Simulation summary

Formula; Space group; Theory; Remark; Result; expt.
ordered In2S0.5Se0.5Te2; Pm, No. 6; BEEF-vdW; doubtful: the gap is so narrow that the bands may be crossed or inverted; computed VBM–CBM gap 0.0 eV; -
LaSc2NO2; P-3m1, No. 164; MACE-MPA-0 (machine-learned potential); -; V/N 13 Å³/atom; -
Na2ZrSe3; C2/m, No. 12; r2SCAN; -; "rate of change of the band gap with pressure -46.1 meV/GPa; computed volumetric deformation potential of the energy gap 1.79 eV; computed aV (lowest direct gap) 1.32 eV; bulk modulus −V(∂P/∂V) 38.8 GPa"; -
CsIn(HPO4)2; P-1, No. 2; r2SCAN; -; bulk modulus K 52 GPa; -
ZnV4S8; F-43m, No. 216; r2SCAN; -; "mass density 3.75 g/cc; formation energy ΔEcp relative to the most competing phases -22 meV/atom; cohesive energy per atom 4.51 eV atom⁻¹"; -
Na6Cu3Ti2SnO12; C2/m; r2SCAN+U; -; "mass density 4.68 g/cc; formation energy ΔEcp relative to the most competing phases 38 meV/atom"; -
interface between Ir(001) and β-silicon nitride-structured Si3N4(10−10); -; r2SCAN+rVV10; this method failed its lab check; "interfacial work of separation 3.07 J/m²; min(W_sep, 2γ_metal) 3.07 J/m²; equilibrium contact angle 98 °"; -
Zr4PdPt; Cmmm, No. 65; r2SCAN; -; "bandwidth of hyperbolic dispersion 0.00 eV; average interband contribution to Im(ε) in the 800–2500 nm range 38"; -
Cu2GeSe2S; Cmc2_1, No. 36; r2SCAN; -; "stiffness coefficient c11 120 GPa; stiffness coefficient c12 53.5 GPa; stiffness coefficient c13 38.6 GPa; stiffness coefficient c22 119 GPa; stiffness coefficient c23 38.7 GPa; stiffness coefficient c33 139 GPa"; -
TiPdPtAu; I-4m2, No. 119; PBEsol + spin-orbit coupling; -; electrical resistivity at 300 K 11 μΩ cm; -
NaUO2(CO3); Pmn2_1, No. 31; r2SCAN+U; -; "energy above hull (E_hull) 34 meV/atom; mass density 5.09 g/cc"; -
TiCu5Zn2; I4/mmm; r2SCAN; -; DOS at the Fermi level 0.30 per eV per atom; -
Rb2Li3F5; Ibam; r2SCAN; -; formation energy per atom -3.0 eV atom⁻¹; -
Ru2Si; C2/m; r2SCAN; -; "shear modulus of elasticity 147 GPa; Young's modulus (Y) 376 GPa; Poisson coefficient 0.28; mass density 9.85 g/cc; bulk modulus −V(∂P/∂V) 283 GPa; elastic anisotropy (universal index) 0.10"; Ru2Si (orthorhombic, Pnma): density = 9.75 g/cm³
Nd2Co13Ru4; R3m, No. 160; r2SCAN; 4f moments left out; total magnetic moment per atom 1.4 μB per atom; -
HoAl3; R-3m, No. 166; r2SCAN; -; "imaginary part of the interband dielectric function at 3 eV 19; imaginary part of the interband dielectric function at 5 eV 7.2"; -